First-principles data

Within PBE+D3(BJ), ReMo3S5Se3 [Pm] is found to have a unit cell volume (Z = 1) of 217.0 Å³ and a volume per atom of 18.08 Å³.

orthorhombic Li2MnO3 [Cmc2_1] was studied in r2SCAN+U, where its volume of the conventional unit cell equals 397.4 Å³ and its number of atoms in the cell equals 48.

Within PET-OMat-S (machine-learned potential), tetragonal TaCo4Ga3 [I4/mmm] is found to have a unit-cell volume of 202.2 Å³ and a number of formula units Z of 2.

cubic gold [I-43d] was studied in r2SCAN, where its conventional cell volume equals 284.8 Å³, its number of atoms in the cell equals 16 and its volume per atom equals 17.80 Å³.

Within MS-B86bl, Nb2Fe [I4/mmm] is found to have a volume of the conventional unit cell (6 atoms) of 94.44 Å³.

Within r2SCAN+D3(BJ), monoclinic C6H7N3OS [P2_1/c] is found to have a unit-cell volume (72 atoms) of 741.5 Å³.

Within r2SCAN, cubic NaCaSb [F-43m] is found to have a volume of the unit cell of 398.9 Å³, a number of formula units Z of 4 and a volume per atom of 33.24 Å³.

zinc-blende GaN [F-43m] was studied in MACE-MPA-0 (machine-learned potential), where its volume of the conventional unit cell (8 atoms) equals 93.44 Å³ and its volume per atom equals 11.68 Å³.